Calculated properties

crystal  space group  method  result  expt.
AlB3O3N(BO3)  P-6  r2SCAN meta-GGA  ρ 2.45 g/cm^3; energy relative to the most stable decomposition products 229 meV/atom; cohesive energy (E<sub>coh</sub>) 6.53 eV atom⁻¹  -
Sr<sub>2</sub>Pt<sub>9</sub>Au<sub>8</sub>  R-3m  r2SCAN meta-GGA  ρ 16.45 g/cm^3; cohesive energy (E<sub>coh</sub>) 4.66 eV atom⁻¹; DOS at the Fermi level 0.523 per eV per atom  -
ordered Cs<sub>0.75</sub>Li<sub>0.25</sub>Pb  Cmcm  r2SCAN meta-GGA  ρ 5.39 g/cm^3; energy relative to the most stable decomposition products 43 meV/atom; cohesive energy (E<sub>coh</sub>) 2.23 eV atom⁻¹  -
BaGaH<sub>5</sub>  R32  r2SCAN meta-GGA  ρ 3.99 g/cm^3; cohesive energy (E<sub>coh</sub>) 2.69 eV atom⁻¹  -
SiH<sub>3</sub>F (fluorosilane)  Pnma  r2SCAN+D4  ρ 1.29 g/cm^3; energy relative to the most stable decomposition products 38 meV/atom  -
Mn<sub>2</sub>Fe<sub>6</sub>C  Fm-3m  r2SCAN meta-GGA  ρ 7.69 g/cm^3; energy relative to the most stable decomposition products 191 meV/atom; cohesive energy (E<sub>coh</sub>) 4.51 eV atom⁻¹; DOS at the Fermi level 0.51 per eV per atom  -
Tl2Nb3Se6  R32  r2SCAN meta-GGA  ρ 7.12 g/cm^3; cohesive energy (E<sub>coh</sub>) 4.45 eV atom⁻¹; DOS at the Fermi level 0.33 per eV per atom  -
Na2MnScO3F  P63mc  r2SCAN+U  ρ 3.65 g/cm^3; energy relative to the most stable decomposition products 15 meV/atom  -
CaSnTeO<sub>6</sub>  P312  r2SCAN meta-GGA  ρ 5.25 g/cm^3; energy relative to the most stable decomposition products -16 meV/atom; cohesive energy (E<sub>coh</sub>) 4.69 eV atom⁻¹  -
KLi3Te2  P4/nmm  r2SCAN meta-GGA  ρ 3.29 g/cm^3; energy relative to the most stable decomposition products 6 meV/atom; cohesive energy (E<sub>coh</sub>) 2.91 eV atom⁻¹  -
argutite (germanium dioxide)  -  r2SCAN+rVV10  ρ 6.26 g/cm^3; energy relative to the most stable decomposition products -525 meV/atom; cohesive energy (E<sub>coh</sub>) 5.16 eV atom⁻¹  density 6.24 g/cm³ (tetragonal), cohesive energy 340.9 kcal/mol (rutile)
boehmite (aluminum oxyhydroxide)  Cmc2<sub>1</sub>  r2SCAN meta-GGA  ρ 3.11 g/cm^3; energy relative to the most stable decomposition products 6 meV/atom; cohesive energy (E<sub>coh</sub>) 5.39 eV atom⁻¹  AlO(OH) (phase not stated): density 3.06 g/cm³ (made by steam hydration of Al2O3; neither diaspore nor boehmite)
MnGeTe<sub>2</sub>  R-3m  r2SCAN meta-GGA  ρ 6.13 g/cm^3; cohesive energy (E<sub>coh</sub>) 3.15 eV atom⁻¹  -
cubic perovskite cesium zinc trifluoride  -  r2SCAN meta-GGA  ρ 5.65 g/cm^3; energy relative to the most stable decomposition products 42 meV/atom; cohesive energy (E<sub>coh</sub>) 3.71 eV atom⁻¹  -
Cs<sub>2</sub>AgMnCl<sub>6</sub>  I4/mmm  r2SCAN+U  ρ 3.94 g/cm^3; energy relative to the most stable decomposition products 3 meV/atom; DOS at the Fermi level 0.12 per eV per atom  -
KScTe<sub>2</sub>  R-3m  r2SCAN meta-GGA  ρ 4.32 g/cm^3; energy relative to the most stable decomposition products -70 meV/atom; cohesive energy (E<sub>coh</sub>) 3.84 eV atom⁻¹  -